Calculated properties

orthorhombic AgB₃O₅ (Pna2₁) by r2SCAN => high-frequency dielectric constant ε∞ 3.27, ε_ion 4.20, refractive index n 1.81, birefringence Δn 0.062, reflectance in the transparent region below the gap 0.083, electronic polarizability 8.58 Å³ per formula unit
elpasolite FeNaK₂F₆ by HSE06 => high-frequency dielectric constant ε∞ 2.06, refractive index n 1.44, birefringence Δn 0.000, reflectance in the transparent region below the gap 0.032, electronic polarizability 8.88 Å³ per formula unit
LiYMgMoO6 (P21) by r2SCAN => high-frequency dielectric constant ε∞ 4.28, frequency of the lowest Γ-point optical mode 115 1/cm, max. Gamma-point phonon frequency (incl. LO/TO splitting) 881 1/cm
Ba2NiTe4O10Cl2 (P-1) by HSE06 => high-frequency dielectric constant ε∞ 3.58, refractive index n 1.89, birefringence Δn 0.242, reflectance in the transparent region below the gap 0.095, electronic polarizability 39.0 Å³ per formula unit
cubic TiRu₂Si (Fm3̄m) by r2SCAN => high-frequency dielectric constant ε∞ 25.7, ε_ion 28.2, refractive index n 5.07, birefringence Δn 0.000, reflectance in the transparent region below the gap 0.449, electronic polarizability 11.3 Å³ per formula unit
monoclinic CdMg₅S₆ (C2/m) by r2SCAN => high-frequency dielectric constant ε∞ 5.28, ε_ion 11.4, refractive index n 2.30, birefringence Δn 0.005, reflectance in the transparent region below the gap 0.155, electronic polarizability 30.5 Å³ per formula unit
orthorhombic WY₃O₇ (C222₁) by HSE06 => high-frequency dielectric constant ε∞ 4.20, refractive index n 2.05, birefringence Δn 0.039, reflectance in the transparent region below the gap 0.118, electronic polarizability 17.7 Å³ per formula unit
tetragonal GaBiO₃ (P4mm) by r2SCAN (remark: has imaginary modes) => high-frequency dielectric constant ε∞ 5.33, refractive index n 2.31, birefringence Δn 0.260, reflectance in the transparent region below the gap 0.157, electronic polarizability 9.04 Å³ per formula unit, highest polar longitudinal optical phonon frequency 704 1/cm
monoclinic FeMnF₅ (C2/c) by r2SCAN+U and HSE06 => high-frequency dielectric constant ε∞ 2.57, ε_ion 9.21, refractive index n 1.60, birefringence Δn 0.132, reflectance in the transparent region below the gap 0.053, electronic polarizability 7.54 Å³ per formula unit
Sr4Sn4O11 (P1) by HSE06 => high-frequency dielectric constant ε∞ 4.71, refractive index n 2.17, birefringence Δn 0.144, reflectance in the transparent region below the gap 0.136, electronic polarizability 35.5 Å³ per formula unit
orthorhombic Pd₃ZnO₆ (Cmmm) by r2SCAN => high-frequency dielectric constant ε∞ 13.4, ε_ion 5.42, refractive index n 3.66, birefringence Δn 0.470, reflectance in the transparent region below the gap 0.325, electronic polarizability 21.1 Å³ per formula unit
Ca2CoVO6 (P21/c) by r2SCAN+U => high-frequency dielectric constant ε∞ 7.89, wavenumber of the softest optical phonon 123 1/cm, max. Gamma-point phonon frequency (incl. LO/TO splitting) 800 1/cm, maximum refractive index n over all polarization directions 2.82, max. principal BEC of V 9.06 e
orthorhombic Sn₇Ti₃O₂₀ (Cmmm) by r2SCANh => high-frequency dielectric constant ε∞ 4.48, frequency of the lowest Γ-point optical mode 78 1/cm, max. Gamma-point phonon frequency (incl. LO/TO splitting) 792 1/cm
orthorhombic ZnBa₂S₃ (Pnma) by r2SCAN and r2SCAN+rVV10 => high-frequency dielectric constant ε∞ 5.03, ε_ion 6.98, refractive index n 2.24, birefringence Δn 0.065, reflectance in the transparent region below the gap 0.147, electronic polarizability 21.7 Å³ per formula unit
triclinic RhS₂O₆F₂ (P1̄) by HSE06 => high-frequency dielectric constant ε∞ 2.58, refractive index n 1.60, birefringence Δn 0.152, reflectance in the transparent region below the gap 0.054, electronic polarizability 12.0 Å³ per formula unit
monoclinic Rb₂Se₂O₇ (C2/c) by HSE06 => high-frequency dielectric constant ε∞ 2.41, refractive index n 1.55, birefringence Δn 0.054, reflectance in the transparent region below the gap 0.047, electronic polarizability 15.3 Å³ per formula unit